DFT results

r2SCAN gives tetragonal LiCaBN2 (I-4m2) a B_0 of 65 GPa. r²SCAN+U gives orthorhombic RbAlVF6 (Imma) (remark: has imaginary modes) a largest imaginary phonon frequency of -31 cm^-1, an ω_max of 706 cm^-1 and a zone-center wavenumber ν_LO of the highest longitudinal mode of 702 cm^-1. HSE06 gives monoclinic BiInO4 (P2/c) a calculated smallest direct gap of 1.15 eV and a calculated band-gap energy (incl. SOC) of 1.20 eV. r2SCAN predicts that triclinic IrP3O9 (P-1) (calculated at 600 K) has a third-order force as a percentage of the second-order force for classical thermal displacements of 18, a four-phonon share of heat-carrying phonon scattering in per cent of 41 and an off-diagonal contribution to lattice thermal conductivity in percent of 20.